Calculated properties

formula & symmetry & functional & bandgap calculated with spin–orbit coupling (SOC) [eV] \\
\hline
ZrHf₁₂N₇ & R3̄, No. 148 & r2SCAN meta-GGA & 0.00 \\